Calculated properties

LaCaN (P4/nmm) was studied in PBEsol, where its volume of the unit cell equals 156.0 Å³ and its number of atoms in the cell equals 6.

ZnLiNaTe2 (P3m1) was studied in PBEsol, where its volume of the unit cell (Z = 1) equals 127.8 Å³.

TiMg2GeO6 (C2/m) was studied in MACE-MPA-0 (machine-learned potential), where its volume of the unit cell equals 194.7 Å³ and its number of atoms in the cell equals 20.

AlCuNiSr (R3m) was studied in PBEsol, where its volume of the unit cell (hexagonal axes) equals 238.3 Å³ and its number of atoms in the cell equals 12.

GeI2F2 (C2/c) was studied in r2SCAN+rVV10, where its volume of the unit cell (20 atoms) equals 555.6 Å³.

Within r2SCAN, Hg2GeTe4 (I-4) is found to have a volume of the unit cell of 470.2 Å³ and a number of atoms in the cell of 14.

Within LDA, GaAlP2 (P-4m2) is found to have a volume of the unit cell of 80.32 Å³ and a number of formula units Z of 1.

In2AgIr2Mg5 (P4/mbm) was studied in r2SCAN, where its volume of the unit cell equals 378.6 Å³ and its number of formula units Z equals 2.

Within PET-OMAD-S (machine-learned potential), cubic BaTiO3 (Pm-3m) is found to have a volume of the unit cell (Z = 1) of 62.78 Å³.

V4SrO9 (P4/n) was studied in HSE06, where its volume of the unit cell (28 atoms) equals 380.5 Å³.

Within PET-OMAD-S (machine-learned potential), Ta5VHf4Si6 (P3) is found to have a volume of the unit cell of 260.3 Å³ and a number of formula units Z of 1.

NbLaCa2O6 (I4/m) was studied in PBEsol, where its volume of the unit cell equals 285.3 Å³ and its number of formula units Z equals 2.

Within LDA, Sn2GeSiO8 (Cmmm) is found to have a volume of the unit cell of 241.6 Å³ and a number of atoms in the cell of 24.

Within PBEsol, Se3MoO12 (P4mm) is found to have a volume of the unit cell (16 atoms) of 227.3 Å³.

Within r2SCAN, BaSe2 (C2/c) is found to have a volume of the unit cell of 404.9 Å³ and a number of atoms in the cell of 12.

Within r2SCAN+rVV10, β-MoB (Cmcm) is found to have a volume of the unit cell of 82.22 Å³ and a number of formula units Z of 4.

Within r2SCAN, ZrRhLiO4 (Imma) is found to have a volume of the unit cell of 326.2 Å³, a number of formula units Z of 4 and a volume per atom of 11.65 Å³.

Ca2C (Pnma) was studied in r2SCAN, where its volume of the unit cell (12 atoms) equals 228.6 Å³ and its volume per atom equals 19.05 Å³.

Within r2SCAN, Pd3V (Pmmn) is found to have a volume of the unit cell (Z = 2) of 116.1 Å³ and a volume per atom of 14.51 Å³.

Within r2SCAN, Y4B3 (Pmm2) is found to have a volume of the unit cell (70 atoms) of 1408 Å³.

Within r2SCAN+U, Cr2BiGdO8 (Imm2) is found to have a volume of the unit cell (24 atoms) of 334.8 Å³ and a volume per atom of 13.95 Å³.

Within r2SCAN+rVV10, Sr3Au4Sb2 (C2/m) is found to have a volume of the unit cell (18 atoms) of 480.1 Å³.

Within r2SCAN, Cu2PtTi (Pmmn) is found to have a volume of the unit cell (8 atoms) of 108.2 Å³ and a volume per atom of 13.53 Å³.

Within PET-OMAD-S (machine-learned potential), NbYBe2Si2 (P-3m1) is found to have a volume of the unit cell of 87.56 Å³ and a number of formula units Z of 1.

Cu2MgSiTe3S (Cm) was studied in r2SCAN+rVV10, where its volume of the unit cell equals 397.6 Å³ and its number of atoms in the cell equals 16.

ZrHf3C4 (Cmmm) was studied in r2SCAN, where its volume of the unit cell equals 202.2 Å³, its number of formula units Z equals 2 and its volume per atom equals 12.64 Å³.

Au2V (P6/mmm) was studied in MACE-MPA-0 (machine-learned potential) (remark: not the ground state), where its volume of the unit cell equals 50.49 Å³ and its number of formula units Z equals 1.

Within PBEsol, SnCu2Au2 (I4mm) is found to have a volume of the unit cell (10 atoms) of 160.6 Å³.

Fe2CuO4 (P4122) was studied in r2SCAN+U, where its volume of the unit cell (28 atoms) equals 296.2 Å³.

W2TaTi (Cmm2) was studied in PBEsol, where its volume of the unit cell equals 129.8 Å³ and its number of atoms in the cell equals 8.

Au3CuS2 (I41/amd) was studied in PET-MAD-S 1.6 (machine-learned potential), where its volume of the unit cell (48 atoms) equals 968.1 Å³.

Within PET-OMat-S+D3(BJ) (machine-learned potential), InGa3TeSe3 (Cm) is found to have a volume of the unit cell of 435.3 Å³ and a number of formula units Z of 2.